Computed values

r²SCAN predicts that Mg$_{4}$Co$_{7}$As$_{6}$ (Im$\bar{3}$m, cubic) has an average QTAIM charge of Mg of 1.64 e, an average QTAIM charge of Co of -0.22 e and an average QTAIM charge of As of -0.84 e.
r²SCAN predicts that Y2Rh3Al9 (Cmcm) has an average QTAIM charge of Y of 1.53 e, an average QTAIM charge of Rh of -4.27 e and an average QTAIM charge of Al of 1.08 e.